Computed values

crystal; symmetry; case; measured; method; remark; result
a-SiO2/largely crystalline HfO2 with a mixed TiO_x–YbO_x layer (75% Ti, 25% Yb); -; -; -; r2SCAN with HSE06's opening; "a learned potential made the glass; 4f levels left out"; calculated slab band gap 4.110 eV
L12 ZrPt3; -; (001) biaxial strain, ε = +1.5%; -; PBEsol; -; lowest ω_opt(Γ) (< 0 if imaginary) 105.3 cm^-1
NiB; Cmcm, orthorhombic; under +6.75% shear between [100] and [010]; unstrained NiB (Cmcm): band gap 0 eV (metallic, no gap); HSE06; -; calculated E_gap 0.00 eV
ScZrTaO6; P4_2nm, tetragonal; (001) biaxial strain, ε = -2.4%; -; HSE06; -; lowest ω_opt(Γ) (< 0 if imaginary) 67.23 cm^-1
RbZn2(BO3)Cl2; R32, rhombohedral; -; -; r2SCAN; signs depend on the cell's orientation; "piezoelectric strain tensor component d11 -2.6 pC/N; piezoelectric strain tensor component d14 5.0 pC/N"
MgMn3Fe3P4; P-6m2, hexagonal; -; -; r2SCAN; -; "resistivity–mean free path product along the worst axis 42.9 ×10⁻¹⁶ Ω m²; spin polarisation of the current 96 %"
Sc2Se2S; Immm, orthorhombic; -; -; r2SCAN; -; atomic volume 23.2 Å³/atom
C6H6LaNO8S; P-1, triclinic; -; -; r2SCAN+rVV10; -; "ΔE_hull 206 meV/atom; cohesive energy of the solid 5.17 eV/atom; theoretical density 2.67 g/cc"
CuTe2Br; P21/c; -; -; r2SCAN+rVV10; -; second-order elastic constant C46 0.4 GPa
SrCaTe2; P4/mmm, tetragonal; calculated at 600 K; -; r2SCAN+rVV10; -; "wavenumber below which vibrational modes carry 50% of the heat current 52 cm^-1; wavenumber below which vibrational modes carry 90% of the heat current 99 cm^-1"
Ca3Pd3Ga8; Immm, orthorhombic; -; -; r2SCAN; -; formation enthalpy -0.66 eV/atom
YPd3 (100) grown on BiCuS2 (001); -; -; -; r2SCAN+rVV10; -; "shortest distance across the interface 2.35 Å; interface dipole potential -1.13 eV"
BaAg2SiTe4; I222; (011) surface; -; r2SCAN+rVV10; perhaps lowered by a distortion; surface energy σ 0.47 J m-2
cotunnite-type PbBr2; -; at 4 GPa; -; PET-OMAD-S (machine-learned potential); -; "G_H 12.63 GPa; aggregate Young's modulus Y (VRH) 34.83 GPa; ν_VRH 0.379; isotropic aggregate V_P 2.910 km/s; transverse sound velocity v_t of the polycrystalline aggregate 1.284 km/s; elastic-constant Debye temperature T_D 144.7 K"
Ni (001)/CaF2 (110) (fluorite structure) stack; -; -; -; r2SCAN+rVV10 with HSE06 band edges; -; n-type SBH 4.07 eV
Ba2V3(BF4)F18; R3, rhombohedral; -; -; HSE06; -; total magnetic moment per atom 0.00 μ_B/atom
V12Ge3Si; Pmmm, orthorhombic; -; -; r2SCAN; -; "number of 3d electrons per vanadium atom in filled states 4.0; E_F-referenced center of mass of the occupied V 3d partial DOS -1.50 eV; number of 4s electrons per germanium atom in filled states 1.3; E_F-referenced center of mass of the occupied Ge 4s partial DOS -9.61 eV; number of 4p electrons per germanium atom in filled states 3.3; E_F-referenced center of mass of the occupied Ge 4p partial DOS -3.61 eV"
Ni2PtGe; I4/mcm; -; -; r2SCAN; -; "imaginary part of the interband dielectric function at 0.5 eV 53; imaginary part of the interband dielectric function at 0.75 eV 44; imaginary part of the interband dielectric function at 1 eV 54; imaginary part of the interband dielectric function at 1.25 eV 49; imaginary part of the interband dielectric function at 1.5 eV 53; imaginary part of the interband dielectric function at 2 eV 31"
Cu3GaTe4; I-42m; (101) surface; -; r2SCAN+rVV10; -; surface energy σ 0.59 J m-2
CdGaSbO5; C2/c; -; -; r2SCAN shifted to the HSE06 gap; -; "absorption threshold for vertical transitions at α = 1 μm⁻¹ 3.80 eV; calculated onset energy in excess of the band gap E_g 0.46 eV; absorption threshold for vertical transitions at α = 10 μm⁻¹ 4.68 eV; linear absorption coefficient (direct transitions, 589 nm) 0.00 per μm; limiting efficiency of a 0.5-micrometre-thick solar cell based on the direct absorption spectrum 0.3 %"
C12H8Ag2N4; C2/c, monoclinic; -; -; HSE06; -; "calculated direct band gap 3.45 eV; calculated band gap including spin-orbit coupling 3.30 eV"
Rh5Pt2; C2/m; (112) surface; -; r2SCAN; -; workfunction 5.33 eV
BaZn3; Pmmn, orthorhombic; -; -; r2SCAN; -; "width of the hyperbolic frequency range 0.00 eV; mean ε2 over 800–2500 nm (interband only, no Drude term) 32"
PdGa2F6; Fm-3m, cubic; -; -; LDA; -; compression modulus 38 GPa